DFT results

Q: What does r2SCAN give for rhombohedral Cu2TeS [#160]?
A: The daylight through a 10 nm film is 78 %, the width of hyperbolic range is 0.00 eV and the mean interband ε2 from 800 to 2500 nm is 17.

Task: estimate the r2SCAN result for Y6SiS5 [C2/m].
Answer: daylight through a 10 nm film 70 %, width of hyperbolic range 0.00 eV and mean interband ε2 from 800 to 2500 nm 7.2

Task: estimate the r²SCAN+rVV10 result for monoclinic Sr2LaZn2As4 [#12].
Answer: daylight through a 10 nm film 42 %, width of hyperbolic range 0.62 eV and mean interband ε2 from 800 to 2500 nm 0.85

Q: What does r2SCAN give for rhombohedral Rb2PaTe3O12 [#166]?
A: The daylight through a 10 nm film is 95 %, the width of hyperbolic range is 0.92 eV and the mean interband ε2 from 800 to 2500 nm is 0.01.

Q: What does r²SCAN+rVV10 give for monoclinic calcium monocarbide [#12]?
A: The daylight through a 10 nm film is 73 %, the width of hyperbolic range is 0.63 eV and the mean interband ε2 from 800 to 2500 nm is 10.